Simulation summary

Sr2FeSbO6(110) surface (I4/m), top layer O, then FeSbO2, from the bulk band edges / hybrid DFT (HSE06) / surface ionization energy: 6.7 eV
CuGeAsSe (R3m), (11-20) surface, 3.9 Å film / r²SCAN+SOC / surface ionization energy: 5.3 eV